Calculated properties

With M06-SX, we obtain for MgIn<sub>2</sub>GeN<sub>4</sub> in I-42m a unit cell volume (Z = 2) of 214.2 Å³ and a volume per atom of 13.39 Å³.
Calculations on Mo<sub>2</sub>Zr<sub>2</sub>TiN<sub>5</sub> in R-3m with WC yield a volume of the conventional unit cell (hexagonal axes) of 318.1 Å³ and a number of atoms in the cell of 30.
Calculations on TiIr2 in Pnma with HSE06 yield a unit-cell volume of 172.4 Å³ and a number of atoms in the cell of 12.
Calculations on BiAlO<sub>3</sub> in R-3c with MACE-MPA-0 (machine-learned potential) yield a volume of the unit cell (hexagonal axes, Z = 6) of 335.1 Å³ and a volume per atom of 11.17 Å³.
Calculations on MnCo3 in Pm-3m with PET-OMat-S (machine-learned potential) yield a volume of the conventional unit cell of 41.39 Å³ and a number of formula units Z of 1.
With r2SCAN+rVV10, we obtain for Au<sub>2</sub>RuO<sub>5</sub> in Imma a volume of the unit cell of 457.6 Å³, a number of atoms in the cell of 32 and a volume per atom of 14.30 Å³.
With PBEsol, we obtain for Li<sub>2</sub>SnMoO<sub>6</sub> in R3 a cell volume V (hexagonal axes) of 336.2 Å³ and a number of atoms in the cell of 30.
With r2SCAN, we obtain for BaSrCu<sub>2</sub>Si<sub>2</sub> in P-3m1 a unit cell volume of 142.9 Å³ and a number of formula units Z of 1.
With r2SCAN, we obtain for B2 iron monoaluminide a unit cell volume (Z = 1) of 23.16 Å³.
With r2SCAN+D4, we obtain for Li2IBr in P4mm a volume of the unit cell of 108.2 Å³ and a number of formula units Z of 1.
With PET-OMat-S (machine-learned potential), we obtain for La2CoAg in P21/m (remark: doubtful: it relaxed to a cell whose proportions differ from the given one's by over 8%) a unit cell volume (8 atoms) of 206.3 Å³ and a volume per atom of 25.79 Å³.
With LDA, we obtain for rock-salt HfC in Fm-3m a cell volume V of 95.88 Å³ and a number of formula units Z of 4.
Calculations on Cd2STe in P3m1 with PBEsol yield a unit-cell volume of 116.1 Å³, a number of formula units Z of 1 and a volume per atom of 29.02 Å³.
Calculations on Zn4Ta2O9 in P-3c1 with LDA yield a cell volume of 318.1 Å³, a number of formula units Z of 2 and a volume per atom of 10.60 Å³.
Calculations on SrHf(PO<sub>4</sub>)<sub>2</sub> in C2/c with r2SCAN yield a unit cell volume (48 atoms) of 665.8 Å³.
With r2SCAN, we obtain for BaPtGe<sub>2</sub>Si in I4mm a cell volume V (Z = 2) of 209.4 Å³.
Calculations on AgIn<sub>2</sub>Sn<sub>2</sub> in Fmm2 with PBEsol yield a volume of the unit cell (Z = 4) of 480.0 Å³ and a volume per atom of 24.00 Å³.
Calculations on GaAl<sub>2</sub>C in P6<sub>3</sub>/mmc with PBEsol yield a cell volume V of 107.6 Å³, a number of formula units Z of 2 and a volume per atom of 13.45 Å³.
With PET-OMAD-S (machine-learned potential), we obtain for SrAgBr<sub>6</sub> in P-1 a unit cell volume (Z = 1) of 273.3 Å³.
With r2SCAN+U+rVV10, we obtain for FeNb<sub>2</sub>O<sub>7</sub> in P2/c a conventional cell volume (40 atoms) of 449.2 Å³.
Calculations on RhIrCu<sub>4</sub> in P4/mmm with optB86b-vdW yield a volume of the conventional unit cell (Z = 1) of 75.63 Å³ and a volume per atom of 12.60 Å³.
With r2SCAN, we obtain for V<sub>5</sub>Pt in C2/m a unit cell volume of 161.3 Å³ and a number of formula units Z of 2.
With LDA, we obtain for sodium hexafluoroyttrate in R3 a cell volume V (hexagonal axes, Z = 3) of 405.0 Å³.
With r2SCAN, we obtain for vanadium monoselenide in Cmcm a unit cell volume (Z = 4) of 147.7 Å³ and a volume per atom of 18.46 Å³.
With r2SCAN, we obtain for WRe<sub>2</sub>N in P-6m2 a unit cell volume (Z = 2) of 100.0 Å³ and a volume per atom of 12.50 Å³.
With r2SCAN+rVV10, we obtain for SnWS<sub>2</sub>Se<sub>2</sub> in Cm a volume of the unit cell of 272.9 Å³, a number of atoms in the cell of 12 and a volume per atom of 22.74 Å³.
With HSE06, we obtain for TlCu<sub>2</sub>NbS<sub>4</sub> in Ama2 a volume of the conventional unit cell (Z = 4) of 806.7 Å³.
Calculations on CaBi<sub>2</sub>SO<sub>3</sub> in Cm with LDA yield a unit cell volume of 276.5 Å³ and a number of atoms in the cell of 14.
Calculations on indium nitride in R3m with r2SCAN yield a volume of the unit cell (hexagonal axes) of 468.2 Å³ and a number of atoms in the cell of 30.
With PBE, we obtain for tantalum arsenide in P6<sub>3</sub>/mmc a volume of the conventional unit cell (4 atoms) of 70.18 Å³ and a volume per atom of 17.54 Å³.
With HSE06, we obtain for zinc hexafluorogermanate in Fdd2 a unit cell volume (Z = 8) of 930.6 Å³ and a volume per atom of 14.54 Å³.
Calculations on roaldite (tetrairon nitride) with BLYP yield a unit-cell volume (Z = 1) of 57.03 Å³.